crystal, space group, functional, result
beta′-ZnAg, -, PW91, cell volume V 32.13 Å³; number of formula units Z 1
palladium platinum hydride (PdPtH6), R-3, HSE06 hybrid DFT, cell volume V (hexagonal axes) 208.7 Å³; number of atoms in the cell 24; volume per atom 8.697 Å³